With r²SCAN, we obtain for hexagonal Li5Ni3N3 [No. 189] a K0 of 83 GPa.